{"formula": "HfMnIr2", "sg": "#225", "xc": "hybrid DFT (HSE06)", "total magnetic moment [μB per formula unit]": 5.01}
{"formula": "Nb4SbO8(PO4)3", "sg": "#81", "xc": "rev-vdW-DF2", "net magnetic moment [μB per formula unit]": 0.00}
{"formula": "ScInSb2", "sg": "#20", "xc": "r²SCAN+rVV10", "net moment [μB/formula unit]": 0.00}
{"formula": "KBaLaWO6", "sg": "#216", "xc": "hybrid DFT (HSE06)", "net moment [μB/formula unit]": 0.00}
{"formula": "PtIn2GeS5", "sg": "C2/m", "xc": "r²SCAN+rVV10", "magnetic moment [μB per formula unit]": 0.00}
{"formula": "TaCoNiTi", "sg": "#216", "xc": "DFT-PBEsol", "total spin moment per formula unit [μB]": 0.66}
{"formula": "Nd2RhSn6", "sg": "#107", "xc": "DFT (r2SCAN)", "remark": "4f moments left out", "total magnetic moment per formula unit [μB]": 0.00}
{"formula": "LaCoGe3", "sg": "I4mm", "xc": "PBE0", "magnetic moment [μB/formula unit]": 0.00}
{"formula": "KLiCd3O4", "sg": "#8", "xc": "hybrid DFT (HSE06)", "net magnetic moment [μB/formula unit]": 0.00}
{"formula": "BiSbO3", "sg": "#5", "xc": "r²SCAN+rVV10", "magnetic moment [μB per formula unit]": 0.00}
{"formula": "TiTaO4", "sg": "#13", "xc": "r²SCAN+rVV10", "magnetic moment per formula unit [μB]": 1.00}
{"formula": "VNb2WSe8", "sg": "#25", "xc": "r²SCAN+D3(BJ)", "remark": "doubtful; another spin order may be lower", "total magnetic moment per formula unit [μB]": 2.41}
{"formula": "cesium hexafluoromanganate(IV) (Cs2MnF6)", "sg": "#225", "xc": "r²SCAN+U", "remark": "the magnetic order is undecided", "net magnetic moment [μB/formula unit]": 3.00}
{"formula": "Ni8GaB15O32", "sg": "P1", "xc": "r²SCAN+U", "magnetic moment [μB per formula unit]": 0.00}
{"formula": "Ba2Sr2Ca2H7Cl4F", "sg": "#25", "xc": "DFT (r2SCAN)", "magnetic moment per formula unit [μB]": 0.00}
{"formula": "Cs3Sr2Br2Cl5", "sg": "#139", "xc": "r²SCAN0", "total magnetic moment per formula unit [μB]": 0.00}